Calculated properties

r2SCAN meta-GGA predicts that B2 PdCu has a DOS within ~0.2 eV of E_F of 0.575 states/eV per atom, a mean magnitude of the group velocity on the Fermi surface of 4.231 10⁵ m/s, a G_VRH of 50.58 GPa, a VRH Young's modulus of 138.2 GPa, an elastic modulus C11 of 197.7 GPa and an elastic modulus C12 of 160.6 GPa.